Simulation summary

compound	symmetry	system	functional	remark	ε(0/-1) − E_v [eV]	E_c − ε(0/-1) [eV]
Al₄SiO₈	C2/m	magnesium replacing aluminum, site 4i at 0.24 0 0.64	DD-RSH-CAM	further charges may be stable	2.51	6.38